{"formula": "AlLa2MnO6", "sg": "P4/mmm", "xc": "PBE", "unit cell volume [Å³]": 115.6, "number of atoms in the cell": 10, "volume per atom [Å³]": 11.56}
{"formula": "Co3VZr2", "sg": "P6_3/mmc", "xc": "SevenNet-l3i5 (machine-learned potential)", "unit cell volume [Å³]": 172.4, "number of formula units Z": 2}
{"formula": "Pb4SSeTe2", "sg": "P4/mmm", "xc": "PBEsol", "unit cell volume [Å³]": 244.0, "number of atoms in the cell": 8}
{"formula": "F8MgZn3", "sg": "Immm", "xc": "PET-MAD-S 1.6+D3(BJ) (machine-learned potential)", "unit cell volume [Å³]": 270.3, "number of formula units Z": 2}
{"formula": "Cd4S4TeZn", "sg": "R3m", "xc": "PBEsol", "unit cell volume (hexagonal axes) [Å³]": 757.3, "number of formula units Z": 3}
{"formula": "Al2LaO6Y", "sg": "P4/mmm", "xc": "PBEsol", "unit cell volume [Å³]": 103.3, "number of atoms in the cell": 10, "volume per atom [Å³]": 10.33}
{"formula": "wurtzite CuH", "xc": "r²SCAN+rVV10", "unit cell volume [Å³]": 31.12, "number of atoms in the cell": 4}
{"formula": "chalcopyrite InLiTe2", "sg": "I-42d", "xc": "r²SCAN+rVV10", "unit cell volume [Å³]": 522.6, "number of formula units Z": 4, "volume per atom [Å³]": 32.66}
{"formula": "AgAlS2", "sg": "P3m1", "xc": "PBEsol", "unit cell volume [Å³]": 71.64, "number of formula units Z": 1}
{"formula": "Cd5HgS4Te2", "sg": "P3m1", "xc": "HISS", "unit cell volume [Å³]": 337.5, "number of atoms in the cell": 12, "volume per atom [Å³]": 28.12}
{"formula": "Cu15Pt", "sg": "P-6m2", "xc": "EAM (force field)", "unit cell volume [Å³]": 190.4, "number of formula units Z": 1}
{"formula": "InLu5Ru4", "sg": "P4/mmm", "xc": "PBEsol", "unit cell volume (10 atoms) [Å³]": 190.5}
{"formula": "AgBaLiSe2", "sg": "Cmme", "xc": "LDA", "unit cell volume [Å³]": 468.5, "number of atoms in the cell": 20, "volume per atom [Å³]": 23.43}
{"formula": "N3Nb2Ta", "sg": "P-3m1", "xc": "PBEsol", "unit cell volume [Å³]": 63.01, "number of atoms in the cell": 6}
{"formula": "GePd", "sg": "P4/nmm", "xc": "optB88-vdW", "unit cell volume [Å³]": 66.85, "number of atoms in the cell": 4}
{"formula": "Co8Pt", "sg": "I4/mmm", "xc": "PBEsol", "unit cell volume (18 atoms) [Å³]": 198.2}
{"formula": "Ta24W7Fe", "sg": "Fm-3m", "xc": "r2SCAN", "unit cell volume (Z = 4) [Å³]": 2205}
{"formula": "BaRhGeSi2", "sg": "I4mm", "xc": "HSEsol", "unit cell volume [Å³]": 192.1, "number of formula units Z": 2}
{"formula": "Ga4BNP4", "sg": "R3m", "xc": "r2SCAN", "unit cell volume (hexagonal axes) [Å³]": 499.8, "number of formula units Z": 3, "volume per atom [Å³]": 16.66}
{"formula": "MnFe2OsPt2", "sg": "P4/mmm", "xc": "PBE", "unit cell volume [Å³]": 82.74, "number of atoms in the cell": 6}
{"formula": "AgCu2Ni", "sg": "R3m", "xc": "MACE-MPA-0 (machine-learned potential)", "unit cell volume (hexagonal axes, 12 atoms) [Å³]": 160.4}
{"formula": "SnCd4Se5", "sg": "I-4", "xc": "LDA", "unit cell volume (Z = 2) [Å³]": 588.6}
{"formula": "GaTaV", "sg": "Imma", "xc": "MACE-MPA-0 (machine-learned potential)", "unit cell volume (Z = 4) [Å³]": 183.8}
{"formula": "C5Ti2V2W", "sg": "R3m", "xc": "PBE", "unit cell volume (hexagonal axes) [Å³]": 292.9, "number of formula units Z": 3}
{"formula": "As2La4SSe2", "sg": "C2/m", "xc": "r2SCAN", "unit cell volume [Å³]": 522.0, "number of formula units Z": 2}
{"formula": "LiTlO2", "sg": "R-3m", "xc": "r2SCAN", "unit cell volume (hexagonal axes) [Å³]": 143.0, "number of formula units Z": 3}
{"formula": "GeSi5", "sg": "I-4m2", "xc": "GFN1-xTB (tight binding)", "unit cell volume (Z = 2) [Å³]": 268.2}
{"formula": "Cu2FeS4Si", "sg": "Pmn2_1", "xc": "r2SCAN", "unit cell volume (Z = 2) [Å³]": 286.1, "volume per atom [Å³]": 17.88}
{"formula": "B2FeLaPt", "sg": "F222", "xc": "LDA", "unit cell volume (20 atoms) [Å³]": 279.9}
{"formula": "Ba3N2", "sg": "C2/m", "xc": "PBEsol", "unit cell volume [Å³]": 840.5, "number of formula units Z": 6}
{"formula": "GeGaInSe4", "sg": "I-4m2", "xc": "PBE", "unit cell volume [Å³]": 345.3, "number of formula units Z": 2}
{"formula": "CaMg2S3", "sg": "P-3m1", "xc": "PBEsol", "unit cell volume (Z = 1) [Å³]": 113.8}